Within r2SCAN+rVV10, Ba₂Zn₄Mn₂As₂Te₅ (No. 164) is found to have a density of 5.51 g/cm3, an E_compound − E_competing phases of 154 meV atom⁻¹, a crystal binding energy relative to isolated atoms of 3.20 eV atom⁻¹ and a N(EF) of 0.16 per eV per atom.
Li₂Fe₃O₅ (No. 52) was studied in r2SCAN+U, where its ΔHf equals -1.81 eV atom⁻¹.
RuP₃O₉ (No. 2) was studied in r2SCAN meta-GGA, where its elastic stiffness C24 equals -6.4 GPa, its elastic stiffness C25 equals -13.2 GPa, its elastic stiffness C26 equals 1.0 GPa, its elastic stiffness C34 equals 9.4 GPa, its elastic stiffness C35 equals -15.3 GPa and its elastic stiffness C36 equals -6.7 GPa.
PtInTe (No. 29) was studied in r2SCAN meta-GGA, where its EF-referenced center of mass of the occupied Te 5s partial DOS equals -11.59 eV, its number of electrons in occupied 5p states per Te atom equals 4.0 and its EF-referenced center of mass of the occupied Te 5p partial DOS equals -3.45 eV.
Zn on Ag's site in AgZnAlF6 (P-31c) was studied in HSE06 hybrid DFT, where its (0/1+) CTL above the VBM equals 3.79 eV, its (0/1+) CTL below the CBM equals 0.85 eV, its (1−/0) CTL above the VBM equals 4.50 eV and its (1−/0) CTL below the CBM equals 0.15 eV.
chromium(III) selenide (No. 167) was studied in r2SCAN shifted to the HSE06 gap, where its calculated absorption edge offset above Eg equals 0.44 eV, its energy at which direct absorption first reaches 10 per micrometre equals 1.32 eV, its direct contribution to the absorption coefficient at 589 nm equals 23 per μm and its photovoltaic efficiency limit of a 0.5 μm film from direct optical transitions equals 10.1 %.
Within r2SCAN+rVV10, AsTe (No. 5) is found to have an intralayer electron effective mass of 0.41 mₑ, a me* (DOS) of 0.84 mₑ, an effective density of states for electrons at T = 300 K of 1.9e+19 cm^-3, an energy separation to the next conduction band of 0.61 eV, an effective mass of holes of 0.59 mₑ and an effective hole mass in the layer plane of 1.3 mₑ.
Within r2SCAN meta-GGA, kesterite Cu₂BeSnSe₄ (T = 600 K) is found to have a 50% thermal conductivity accumulation frequency at 100 nm grain size of 44 1/cm and a 90% thermal conductivity accumulation frequency at 100 nm grain size of 75 1/cm.
zinc-blende cadmium sulfide (No. 216) was studied in r2SCAN meta-GGA, where its vibrational free energy at 50 K equals 31 meV atom⁻¹, its vibrational free energy at 100 K equals 25 meV atom⁻¹, its vibrational free energy at 200 K equals 3 meV atom⁻¹, its vibrational free energy at 298 K equals -29 meV atom⁻¹, its vibrational free energy at 600 K equals -172 meV atom⁻¹ and its vibrational free energy at 1000 K equals -421 meV atom⁻¹.
Within r2SCAN+rVV10, K₃NaMg₂Si₂O₈ (No. 29) is found to have a shear modulus G of 37 GPa and an E-modulus of 93 GPa.
LuInF6 (Fm-3m) was studied in r2SCAN0, where its magnetization M equals 0.00 μ_B/atom.
Within r2SCAN meta-GGA, ordered Hf₀.₂Ti₀.₈Ir (No. 123) is found to have a shear modulus G of 89.9 GPa, an E-modulus of 240 GPa, a Poisson's ratio (μ) of 0.33, a density of 14.4 g/cm3, a K of 239 GPa and a universal anisotropy index (5G_V/GR + KV/KR − 6) of 0.21.
delafossite silver chromite (No. 166) was studied in r2SCAN+U, where its average Ag vibrational frequency ωav equals 125 1/cm, its average Cr vibrational frequency ωav equals 325 1/cm and its average O vibrational frequency ωav equals 487 1/cm.
MgSnAsP (No. 24) was studied in HSE06 with spin–orbit coupling, where its Seebeck coefficient S of the undoped material at 900 K equals -566 μV K⁻¹.
ZrCoPtIn (No. 216) was studied in r2SCAN with spin–orbit coupling, where its Co orbital magnetic moment (spin quantization axis along c) equals 0.047 μB, its orbital moment μL of Co for spins parallel to the a axis equals 0.047 μB and its orbital moment μL of Pt for spins parallel to the a axis equals -0.001 μB.
119Sn Mössbauer spectroscopy of Cs₂Ag₂SnS₄ (No. 132) was studied in r2SCAN+rVV10, where its Sn Mössbauer isomer shift with respect to CaSnO₃ or SnO₂ equals 1.26 mm/s, its QS(Sn) equals 0.14 mm/s, its EFG Vzz (Sn) equals -1.71 ×10²¹ V/m² and its quadrupole asymmetry parameter for tin equals 0.00.